Compound; Theory; Remark; Insulator density [g/cm³]; Insulator's optical permittivity
a-Al0.7Ti0.3O1.41N0.16 on top of GaN; DFT (r2SCAN); a learned potential made the glass; 3.079; 3.427
a-Hf2Ta2O9 on top of 1L-MoS2; DFT (r2SCAN); "a learned potential made the glass; this method failed its lab check"; 7.559; 3.904
a-Al0.5Ti0.5O1.27N0.32 on top of GaN; DFT (r2SCAN); a learned potential made the glass; 3.287; 4.263
a-Si0.9B0.1O0.78N0.78 on top of 4H-SiC; DFT (r2SCAN); a learned potential made the glass; 2.433; 2.861